Computed values

YAgS2 in P3m1, No. 156 / DFT (r2SCAN) / unit cell volume 93.48 Å³ / number of formula units Z 1
ScGaN2 in P3m1, No. 156 / PET-OMat-S (machine-learned potential) / unit cell volume 52.92 Å³ / number of formula units Z 1
xenotime TmPO4 / revPBE+D3 / cell volume 278.9 Å³ / number of atoms in the cell 24
tetragonal WO3 in P4/ncc, No. 130 / DFT (r2SCAN) / unit cell volume (Z = 4) 216.6 Å³ / volume per atom 13.54 Å³
Sc2C in Pnnm, No. 58 / MS-B86bl / unit cell volume (Z = 2) 104.3 Å³
La2Ag4MgIn in P4/mmm, No. 123 / DFT (PBE) / unit cell volume (Z = 1) 191.6 Å³ / volume per atom 23.96 Å³
K3Mo2O7Br in P63/mmc, No. 194 / DFT (r2SCAN) / unit-cell volume (26 atoms) 486.7 Å³
kesterite CuAgZnSnS4 / DFT (PBEsol) / cell volume V 332.5 Å³ / number of formula units Z 2
InGaS3 in Cm, No. 8 / PET-MAD-S 1.6 (machine-learned potential) (remark: doubtful: it relaxed to a cell whose proportions differ from the given one's by over 8%) / unit cell volume 436.5 Å³ / number of formula units Z 4
GeSe2 in P-3m1, No. 164 / PBE+D3(BJ) / volume of the unit cell 66.70 Å³ / number of formula units Z 1
kotulskite (PdTe) in P63/mmc / r2SCAN+SOC / unit cell volume 87.02 Å³ / number of formula units Z 2
Ca4SbAs in I4mm / DFT (PBEsol) / cell volume V (12 atoms) 342.9 Å³
SrAl2S4 in I422, No. 97 / DFT (r2SCAN) / unit cell volume 331.2 Å³ / number of atoms in the cell 14
Sc2O3 in P-3m1, No. 164 / DFT (PBEsol) / unit-cell volume (5 atoms) 54.33 Å³
Mn2TeSe in R-3m, No. 166 / DFT (r2SCAN) / unit cell volume (hexagonal axes, 12 atoms) 266.6 Å³
CrBr2 in P42/mnm, No. 136 / DFT (PBEsol) (remark: doubtful: it relaxed to a cell whose proportions differ from the given one's by over 8%) / unit cell volume (6 atoms) 150.0 Å³